According to r2SCAN with HSE06 band edges, Ge on the Si site in Be$_2$GeSiP$_4$ (space group I-4, No. 82) (in the growth that favours it most) has a formation energy (charge 0, Fermi level at VBM) of 0.04 eV.